Compound	Symmetry	Method	Result
Y3NpS4	R-3m	DFT (r2SCAN)	absolute value of the spin moment μS at the Np site (SOC included) 3.52 Bohr magnetons; total spin mag. moment incl. SO coupling 3.99 μB per formula unit
Y4Co2Sn5	C2/m	DFT (r2SCAN)	absolute value of the spin moment μS at the Co site (SOC included) 1.32 Bohr magnetons
TaCoNiZn	F-43m	DFT (r2SCAN)	absolute value of the spin moment μS at the Co site (SOC included) 1.42 Bohr magnetons; absolute value of the spin moment μS at the Ni site (SOC included) 0.58 Bohr magnetons; total spin mag. moment incl. SO coupling 1.97 μB per formula unit
UIrSi3	I4mm	DFT (r2SCAN)	absolute value of the spin moment μS at the U site (SOC included) 2.16 Bohr magnetons
MnRhPdPt	Pmmm	DFT (r2SCAN)	absolute value of the spin moment μS at the Mn site (SOC included) 4.02 Bohr magnetons
Ba2EuTaO6	R-3	DFT (r2SCAN)	absolute value of the spin moment μS at the Eu site (SOC included) 5.89 Bohr magnetons; total spin mag. moment incl. SO coupling 5.97 μB per formula unit
Rb2U3TcO12	R-3m	DFT (r2SCAN)	absolute value of the spin moment μS at the Tc site (SOC included) 1.57 Bohr magnetons; total spin mag. moment incl. SO coupling 2.96 μB per formula unit
Rb2ReI2Br4	I4/m	r2SCAN+rVV10	absolute value of the spin moment μS at the Re site (SOC included) 1.92 Bohr magnetons